When MoO(PO4) (space group Cc) is calculated with r2SCAN+U, the percent change of axes for 1 percent of volume (a) is 0.02, the percent change of axes for 1 percent of volume (b) is 0.64 and the percent change of axes for 1 percent of volume (c) is 0.22. When barium superoxide (space group P2_1/c) is calculated with r2SCAN meta-GGA, the hole mass (at 7° from a) is 3.5 m_e, the hole mass (along b) is 12 m_e and the hole mass (at 7° from the normal to the ab plane) is 17 m_e. We ran r2SCAN meta-GGA on the (010) surface of Mn5Si (space group Cmmm) (ending in Si over Mn) and found that its work function is 4.02 eV. When EuScSi2O7 (space group C2) is calculated with r2SCAN meta-GGA, the mean Bader basin volume (Eu) is 15.5 Å³, the mean Bader basin volume (Sc) is 8.7 Å³, the mean Bader basin volume (Si) is 2.8 Å³ and the mean Bader basin volume (O) is 15.2 Å³. When Sr3SbBO3 (space group P6_3/mmc) (calculated at 300 K) is calculated with r2SCAN meta-GGA, the frequency below which heat is carried in 100 nm grains (50%) is 66 cm-1 and the frequency below which heat is carried in 100 nm grains (90%) is 172 cm-1. We ran r2SCAN+rVV10 on Ca2BrClF2 (space group P4mm) and found that its volume is 18.2 Å³ per atom. We ran r2SCAN+rVV10 on CaIn2Sb (space group I-4m2) and found that its unscreened plasma energy of free electrons is 4.71 eV, its least unscreened plasma energy over polarisations is 4.47 eV, its lowest plasmon is 12.47 eV, its plasmonic quality −ε1/ε2 at 633 nm is 0.36, its sunlight absorbed by an opaque piece is 30 % and its daylight through a 10 nm film is 16 %. We ran OFR2 on Ti3Nb (space group Amm2) and found that its formation energy is 0.06 eV per atom. We ran PET-OMat-S (machine-learned potential) on ordered Zr2GaSe1.5S2.5 (space group Cm) and found that its volume is 25.1 Å³ per atom. When MgRuRhSi (space group F-43m) is calculated with r2SCAN meta-GGA, the bulk modulus is 209 GPa. We ran PBEsol+DMFT at 600 K with a fixed double counting, paramagnetic on Li2Fe3Pd3Al8 (space group Pm-3m) (double counting: fixed, kelvin: 600) and found that its paramagnet's gap by DMFT is 0.0 eV, its mass enhancement by DMFT is 2.09, its electronic heat capacity coefficient γ by DMFT, per formula unit is 46.0 mJ/(mol K²), its paramagnet's largest lasting local moment along one axis by DMFT is 0.77 μB and its largest instantaneous local moment along one axis by DMFT is 1.75 μB. We ran r2SCAN meta-GGA on LuCuS2 (space group P3m1) and found that its lowest optical phonon at the zone centre (negative if imaginary) is 81.05 cm⁻¹.